Calculated properties

## tetragonal Au5InBi (P4/mmm)
DFT (r2SCAN) results
heat of formation: -0.02 eV per atom

## rutile chromium(IV) oxide (P42/mnm)
DFT (r2SCAN) results
largest atom-resolved magnetic moment: 1.83 Bohr magnetons
volume magnetization μ_0M: 0.83 T
absolute DOS spin polarization at E_F: 100 %
FM stabilisation energy against the most favourable competing order: 49 meV per magnetic atom
lab value: saturation magnetisation 0.647 T (298 K)